DFT results

r²SCAN with spin–orbit coupling gives BiZnF5 [P2_1/c, monoclinic] a band gap Eg including spin-orbit coupling (r2SCAN) of 4.34 eV.
DFT (r2SCAN) gives Ti3Si [P6_3/mmc, hexagonal] an absorption cross section per unit volume of a small sphere in water from 400 to 700 nm of 15 μm²/μm³ and an absorption cross section per unit volume of a small sphere in water from 700 to 1350 nm of 4.9 μm²/μm³.
DFT (r2SCAN) predicts that SrRhZn2Ga [P4/mmm] has an interband ε2 at 0.5 eV of 2.7, an interband ε2 at 0.75 eV of 2.6, an interband ε2 at 1 eV of 5.5, an interband ε2 at 1.25 eV of 8.5, an interband ε2 at 1.5 eV of 9.7 and an interband ε2 at 2 eV of 12.
DFT-PBEsol gives Ag2Hg2Sc2TeS5 [P1, triclinic] an E_form of -0.73 eV/atom.